Computed values

Formula	Symmetry	Functional	Result
Ag3HBr4	P21	r2SCAN+rVV10 shifted to the HSE06 gap	refractive index at long wavelengths 2.10; electronic permittivity 4.39; refractive index at 589 nm 2.19; birefringence at long wavelengths 0.105; birefringence at 589 nm 0.126; onset of direct absorption at 1 per μm 2.76 eV
inverse spinel NiCo₂O₄	Imma	r2SCAN+U shifted to the HSE06 gap	refractive index at long wavelengths 2.39; electronic permittivity 5.73; refractive index at 589 nm 2.53; birefringence at long wavelengths 0.057; birefringence at 589 nm 0.079; Abbe number 14
C₁₂H₁₅NOS	P-1	r2SCAN+rVV10 shifted to the HSE06 gap	refractive index at long wavelengths 1.85; electronic permittivity 3.41; refractive index at 589 nm 1.93; birefringence at long wavelengths 0.391; birefringence at 589 nm 0.494; Abbe number 12
PbPdP₂O₇	Pnma	r2SCAN shifted to the HSE06 gap	refractive index at long wavelengths 1.89; electronic permittivity 3.57; refractive index at 589 nm 1.93; birefringence at long wavelengths 0.083; birefringence at 589 nm 0.096; onset of direct absorption at 1 per μm 4.02 eV
CmVS₃	Pnma	r2SCAN shifted to the HSE06 gap	refractive index at long wavelengths 3.42; electronic permittivity 11.7; refractive index at 589 nm 3.31; birefringence at long wavelengths 0.219; birefringence at 589 nm 0.894; onset of direct absorption at 1 per μm 0.89 eV
Mg₂FeTaO₆	R3	r2SCAN+U shifted to the HSE06 gap	refractive index at long wavelengths 2.03; electronic permittivity 4.10; refractive index at 589 nm 2.08; birefringence at long wavelengths 0.049; birefringence at 589 nm 0.054; Abbe number 25
Tl₂MgUSe₄	P2/m	r2SCAN+rVV10 shifted to the HSE06 gap	refractive index at long wavelengths 2.71; electronic permittivity 7.33; refractive index at 589 nm 3.03; birefringence at long wavelengths 0.140; birefringence at 589 nm 0.169; onset of direct absorption at 1 per μm 2.15 eV
SrLaFeSnO₆	Pc	r2SCAN+U shifted to the HSE06 gap	refractive index at long wavelengths 2.07; electronic permittivity 4.27; refractive index at 589 nm 2.12; birefringence at long wavelengths 0.018; birefringence at 589 nm 0.019; Abbe number 25
CsS₃	P-1	r2SCAN+rVV10 shifted to the HSE06 gap	refractive index at long wavelengths 2.11; electronic permittivity 4.45; refractive index at 589 nm 2.31; birefringence at long wavelengths 0.380; birefringence at 589 nm 0.566; onset of direct absorption at 1 per μm 2.49 eV
In₂GeI₈	C2/m	r2SCAN+rVV10 shifted to the HSE06 gap	refractive index at long wavelengths 2.28; electronic permittivity 5.20; refractive index at 589 nm 2.46; birefringence at long wavelengths 0.115; birefringence at 589 nm 0.156; onset of direct absorption at 1 per μm 2.61 eV
BaMnO₂Br	Cmcm	r2SCAN+U shifted to the HSE06 gap	refractive index at long wavelengths 1.83; electronic permittivity 3.36; refractive index at 589 nm 1.87; birefringence at long wavelengths 0.164; birefringence at 589 nm 0.181; Abbe number 33
CuBr₂·4H₂O	P2₁/c	r2SCAN+rVV10 shifted to the HSE06 gap	refractive index at long wavelengths 1.75; electronic permittivity 3.07; refractive index at 589 nm 1.83; birefringence at long wavelengths 0.216; birefringence at 589 nm 0.320; Abbe number 8.0
HgVCl₂	P-3m1	r2SCAN+U+rVV10 shifted to the HSE06 gap	refractive index at long wavelengths 2.33; electronic permittivity 5.43; refractive index at 589 nm 2.68; birefringence at long wavelengths 0.410; birefringence at 589 nm 0.808; onset of direct absorption at 1 per μm 2.55 eV
BiMnVO5	P-1	r2SCAN+U shifted to the HSE06 gap	refractive index at long wavelengths 2.27; electronic permittivity 5.16; refractive index at 589 nm 2.50; birefringence at long wavelengths 0.172; birefringence at 589 nm 0.376; onset of direct absorption at 1 per μm 2.29 eV
Pb₂OF₂	P4₂/nmc	r2SCAN shifted to the HSE06 gap	refractive index at long wavelengths 2.00; electronic permittivity 4.00; refractive index at 589 nm 2.07; birefringence at long wavelengths 0.022; birefringence at 589 nm 0.023; Abbe number 21
W₃MoTe₆Se₂	P3m1	r2SCAN+rVV10 shifted to the HSE06 gap	refractive index at long wavelengths 3.79; electronic permittivity 14.4; refractive index at 589 nm 4.48; birefringence at long wavelengths 0.771; birefringence at 589 nm 1.037; onset of direct absorption at 1 per μm 1.39 eV
Cs₂CO₃	P6₃/mmc	r2SCAN shifted to the HSE06 gap	refractive index at long wavelengths 1.60; electronic permittivity 2.57; refractive index at 589 nm 1.62; birefringence at long wavelengths 0.093; birefringence at 589 nm 0.099; Abbe number 57
RaGa₂O₄	P6₃22	r2SCAN shifted to the HSE06 gap	refractive index at long wavelengths 1.76; electronic permittivity 3.10; refractive index at 589 nm 1.79; birefringence at long wavelengths 0.020; birefringence at 589 nm 0.022; Abbe number 40
BaSr(CO₃)₂	C2/c	r2SCAN shifted to the HSE06 gap	refractive index at long wavelengths 1.63; electronic permittivity 2.65; refractive index at 589 nm 1.64; birefringence at long wavelengths 0.151; birefringence at 589 nm 0.159; Abbe number 65
BPSe₄	I222	r2SCAN+rVV10 shifted to the HSE06 gap	refractive index at long wavelengths 2.45; electronic permittivity 5.98; refractive index at 589 nm 2.63; birefringence at long wavelengths 0.483; birefringence at 589 nm 0.569; onset of direct absorption at 1 per μm 2.58 eV
C₁₀H₂₂MgN₄O₁₆P₄	P-1	r2SCAN+rVV10 shifted to the HSE06 gap	refractive index at long wavelengths 1.63; electronic permittivity 2.67; refractive index at 589 nm 1.65; birefringence at long wavelengths 0.129; birefringence at 589 nm 0.137; Abbe number 54
Cs₃Nd₂SmS₆	C2/m	r2SCAN+rVV10 shifted to the HSE06 gap	refractive index at long wavelengths 2.18; electronic permittivity 4.75; refractive index at 589 nm 2.29; birefringence at long wavelengths 0.075; birefringence at 589 nm 0.096; Abbe number 14
K₂VCl₄F₂	C2/m	r2SCAN+U+rVV10 shifted to the HSE06 gap	refractive index at long wavelengths 1.75; electronic permittivity 3.07; refractive index at 589 nm 1.80; birefringence at long wavelengths 0.092; birefringence at 589 nm 0.114; Abbe number 21
CsYCd₂Br₈	C2/m	r2SCAN+rVV10 shifted to the HSE06 gap	refractive index at long wavelengths 1.83; electronic permittivity 3.35; refractive index at 589 nm 1.88; birefringence at long wavelengths 0.060; birefringence at 589 nm 0.065; Abbe number 25